First-principles data

At the r2SCAN+rVV10 level, Ruddlesden–Popper Ba3Hf2S7 (I4/mmm, No. 139) shows an in-plane (ab) electron effective mass of 0.19 mₑ.
At the r2SCAN level, YHfB4 (P6/mmm, No. 191) shows a partial DOS of Y 4d states at EF per eV and Y atom of 0.52, a partial DOS of Hf 5d states at EF per eV and Hf atom of 0.37 and a partial DOS of B 2p states at EF per eV and B atom of 0.078.
At the r2SCAN+SOC level, holes in orthorhombic perovskite sodium tantalum oxide (Pnma, No. 62) shows a peak relaxation-time-normalized power factor at 300 K of 32 ×10¹⁰ W/(m K² s), a peak relaxation-time-normalized power factor at 600 K of 56 ×10¹⁰ W/(m K² s) and a peak relaxation-time-normalized power factor at 900 K of 67 ×10¹⁰ W/(m K² s).
According to r2SCAN, a random alloy of Ba0.25Sr0.75Cu2O2 (I4_1/amd, No. 141) has a mixing energy of 2.6 meV/atom, a solid-solution interaction parameter W of 0.069 eV per shared site, a density ρ of 5.71 g/cc and a relative volume deviation from Vegard's law of 0.1 %.
According to LDA, MgGa2GeN4 (I-42m, No. 121) has an ionisation energy of a hydrogen-like donor of 35.3 meV, a donor Bohr radius of 21.4 Å and a static dielectric constant for point-charge screening of 9.5.
According to MS1, iridium pernitride (IrN2) (P2_1/c, No. 14) (uniaxial strain ∥ [010]: +1%, transverse dimensions constant) has a direction-averaged hole mass mh (harmonic mean) of 0.392 mₑ.
At the r2SCAN level, the 193Ir Mössbauer spectrum of MgZr2Ir2 (P4/mbm, No. 127) shows an Ir IS vs. Ir metal of 1.69 mm/s.
According to CHGNet 0.3.0 (machine-learned potential), Co2HfSi2 (I4/mmm) (+1.5% biaxial strain in the (100) plane) has a lowest Γ-point phonon frequency excluding acoustic modes (imaginary reported as negative) of 75.79 cm-1.